{"formula": "YCuTl5", "sg": "#123", "case": "same cell size and shape as YCuIn5", "xc": "HSEsol", "computed band gap Eg [eV]": 0.00}
{"formula": "ScHSe", "sg": "#187", "xc": "PBEsol", "volume [A^3/atom]": 13.4}
{"formula": "MgRuIn", "sg": "#38", "case": "-3.6% equibiaxial strain in (001)", "xc": "r2SCAN", "remark": "doubtful: the average over energy may be far from the value at the Fermi level itself, and can even change the other way", "N(E) within ~0.2 eV of EF [states/eV per atom]": 0.385}
{"formula": "AlCr3VTe8", "sg": "#160", "xc": "r²SCAN+rVV10", "nearest-neighbour Al–Te distance [Å]": 2.61, "nearest-neighbour V–Te distance [Å]": 2.67, "nearest-neighbour Cr–Te distance [Å]": 2.69}
{"formula": "CaPt4Al6", "sg": "#187", "xc": "BEEF-vdW", "N(E) within ~0.4 eV of EF [states/eV per atom]": 0.360}
{"formula": "Na2PbTcF8", "sg": "#10", "xc": "r2SCAN", "computed minimum direct band gap [eV]": 2.66, "computed fundamental gap including spin–orbit effects [eV]": 2.59}
{"formula": "film of SmRh(110) on Sc4C3(110)", "xc": "r²SCAN+rVV10", "remark": "this method failed a lab check: work of separation", "work of interfacial separation [J/m²]": 2.36}
{"formula": "Zr3FeZn2", "sg": "#65", "xc": "r2SCAN", "magnetisation μ0M [T]": 0.017, "spin polarization P at the Fermi energy [%]": 52}